DFT results

formula & space group & case & functional & remark & result \\
\hline
InAlPSb & P3m1 & - & DFT (PBEsol) & - & second-order elastic constant C$_{44}$ 22.64 GPa; Poisson's ratio (Hill) 0.290; Vickers hardness (empirical model) 4.340 GPa; polycrystalline longitudinal sound velocity 4.644 km/s; transverse sound velocity v$_{t}$ of the polycrystalline aggregate 2.526 km/s; elastic Debye temperature θ$_{D}$ 279.1 K \\
MnSn4Se5 & I4 & - & MACE-MPA-0 (machine-learned potential) & - & second-order elastic constant C$_{44}$ 6.91 GPa; highest zone-center phonon frequency of the computed cell 141.0 cm⁻¹; Poisson's ratio (Hill) 0.336; polycrystalline longitudinal sound velocity 3.265 km/s; transverse sound velocity v$_{t}$ of the polycrystalline aggregate 1.623 km/s; elastic Debye temperature θ$_{D}$ 182.3 K \\
IrPt$_{2}$AgO$_{6}$ & R3 & - & SevenNet-0 (machine-learned potential) & - & second-order elastic constant C$_{44}$ 28.66 GPa; Poisson's ratio (Hill) 0.399; polycrystalline longitudinal sound velocity 3.831 km/s; transverse sound velocity v$_{t}$ of the polycrystalline aggregate 1.572 km/s; elastic Debye temperature θ$_{D}$ 231.8 K \\
Be3HgS4 & P-43m & - & DFT (PBEsol) & - & second-order elastic constant C$_{44}$ 48.37 GPa; Poisson's ratio (Hill) 0.299; polycrystalline longitudinal sound velocity 5.607 km/s; transverse sound velocity v$_{t}$ of the polycrystalline aggregate 3.003 km/s; elastic Debye temperature θ$_{D}$ 390.7 K \\
NaZnP & P-6m2 & - & PET-OMAD-S (machine-learned potential) & - & second-order elastic constant C$_{44}$ 8.73 GPa; Poisson's ratio (Hill) 0.270 \\
Zn$_{5}$Ag & P4/mmm & - & MACE-MPA-0 (machine-learned potential) & doubtful: the cell is unstable against strain in DFT & second-order elastic constant C$_{44}$ 11.12 GPa; Poisson's ratio (Hill) 0.391; polycrystalline longitudinal sound velocity 3.381 km/s; transverse sound velocity v$_{t}$ of the polycrystalline aggregate 1.429 km/s; elastic Debye temperature θ$_{D}$ 193.5 K \\
LaAg$_{4}$In$_{2}$ & I4/mmm & - & PET-MAD-S 1.6 (machine-learned potential) & - & second-order elastic constant C$_{44}$ 20.65 GPa; Poisson's ratio (Hill) 0.331; polycrystalline longitudinal sound velocity 3.434 km/s; transverse sound velocity v$_{t}$ of the polycrystalline aggregate 1.726 km/s; elastic Debye temperature θ$_{D}$ 207.9 K \\
Pt$_{2}$PdCu$_{3}$ & P4/mmm & - & EAM (force field) & doubtful: it relaxed to a cell whose proportions differ from the given one's by over 8% & second-order elastic constant C$_{44}$ 78.98 GPa; Poisson's ratio (Hill) 0.367; polycrystalline longitudinal sound velocity 4.032 km/s; transverse sound velocity v$_{t}$ of the polycrystalline aggregate 1.849 km/s; elastic Debye temperature θ$_{D}$ 264.2 K \\
Ni$_{3}$AuC & Pm$\bar{3}$m & in the Ni$_{3}$AuO lattice & SOGGA & - & second-order elastic constant C$_{44}$ 47.79 GPa; largest on-site spin moment 0.180 μB; Poisson's ratio (Hill) 0.366; polycrystalline longitudinal sound velocity 5.151 km/s; transverse sound velocity v$_{t}$ of the polycrystalline aggregate 2.364 km/s; elastic Debye temperature θ$_{D}$ 357.0 K \\
Mg$_{3}$HgAu$_{2}$ & P4/mmm & - & PET-OMat-S (machine-learned potential) & - & second-order elastic constant C$_{44}$ 35.20 GPa; Poisson's ratio (Hill) 0.347; polycrystalline longitudinal sound velocity 2.992 km/s; transverse sound velocity v$_{t}$ of the polycrystalline aggregate 1.450 km/s; elastic Debye temperature θ$_{D}$ 181.4 K \\
Rb3SbSeTe3 & R3m & - & DFT (PBEsol) & - & second-order elastic constant C$_{44}$ 5.27 GPa \\
ScAuIn & P$\bar{6}$2m & - & SevenNet-0 (machine-learned potential) & - & second-order elastic constant C$_{44}$ 13.34 GPa; Poisson's ratio (Hill) 0.432; polycrystalline longitudinal sound velocity 3.261 km/s; transverse sound velocity v$_{t}$ of the polycrystalline aggregate 1.126 km/s; elastic Debye temperature θ$_{D}$ 138.0 K \\